{"formula": "CoInTaS3", "sg": "P2_1/m", "xc": "DFT (r2SCAN)", "nearest neighbours (Co–S) [Å]": 2.25, "nearest neighbours (Ta–S) [Å]": 2.39, "nearest neighbours (In–S) [Å]": 2.96}
{"formula": "V2MoIr", "sg": "P4/mmm", "xc": "DFT (r2SCAN)", "nearest neighbours (V–Ir) [Å]": 2.63, "nearest neighbours (V–Mo) [Å]": 2.63}